crystal & symmetry & functional & result \\
\hline
rhodplumsite (Rh3Pb2S2) & - & r²SCAN & unscreened Drude ħω_p 2.76 eV; lowest unscreened intraband plasma energy over electric-field directions 2.64 eV; energy of the lowest plasmon mode 18.26 eV; plasmonic quality factor −ε_1/ε_2 at 633 nm 0.08; solar absorptance of an opaque sample 48 %; light transmittance τ_v of a 10 nm layer 34 % \\
orthorhombic Hf2RuIr & Cmcm, orthorhombic & r²SCAN & unscreened Drude ħω_p 4.22 eV; lowest unscreened intraband plasma energy over electric-field directions 3.02 eV; energy of the lowest plasmon mode 13.70 eV; solar absorptance of an opaque sample 46 %; light transmittance τ_v of a 10 nm layer 24 %; hyperbolic bandwidth 0.00 eV \\
orthorhombic BaPd3Bi & Imma, orthorhombic & r2SCAN+rVV10 & unscreened Drude ħω_p 2.96 eV; lowest unscreened intraband plasma energy over electric-field directions 2.65 eV; energy of the lowest plasmon mode 8.91 eV; plasmonic quality factor −ε_1/ε_2 at 633 nm 0.01; solar absorptance of an opaque sample 48 %; light transmittance τ_v of a 10 nm layer 30 % \\
tetragonal MgCo4Sn6 & I-42m, tetragonal & r²SCAN & unscreened Drude ħω_p 2.79 eV; lowest unscreened intraband plasma energy over electric-field directions 2.24 eV; energy of the lowest plasmon mode 15.10 eV; solar absorptance of an opaque sample 52 %; light transmittance τ_v of a 10 nm layer 21 %; hyperbolic bandwidth 0.00 eV \\
Mn2TeSe2 & Immm & r²SCAN & unscreened Drude ħω_p 3.27 eV; lowest unscreened intraband plasma energy over electric-field directions 2.63 eV; energy of the lowest plasmon mode 17.74 eV; solar absorptance of an opaque sample 51 %; light transmittance τ_v of a 10 nm layer 38 %; hyperbolic bandwidth 0.00 eV \\
orthorhombic LaInGe & Cmcm, orthorhombic & r²SCAN & unscreened Drude ħω_p 2.84 eV; lowest unscreened intraband plasma energy over electric-field directions 2.51 eV; energy of the lowest plasmon mode 12.99 eV; solar absorptance of an opaque sample 49 %; light transmittance τ_v of a 10 nm layer 22 %; hyperbolic bandwidth 0.00 eV \\
monoclinic Ba2Pt6SnSi & C2/m, monoclinic & r²SCAN & unscreened Drude ħω_p 3.29 eV; lowest unscreened intraband plasma energy over electric-field directions 2.80 eV; energy of the lowest plasmon mode 11.57 eV; solar absorptance of an opaque sample 45 %; light transmittance τ_v of a 10 nm layer 24 %; hyperbolic bandwidth 0.00 eV \\
CaCu2AgAl2 & Cmmm & r²SCAN & unscreened Drude ħω_p 5.45 eV; lowest unscreened intraband plasma energy over electric-field directions 3.95 eV; energy of the lowest plasmon mode 12.88 eV; plasmonic quality factor −ε_1/ε_2 at 633 nm 0.57; solar absorptance of an opaque sample 34 %; light transmittance τ_v of a 10 nm layer 33 % \\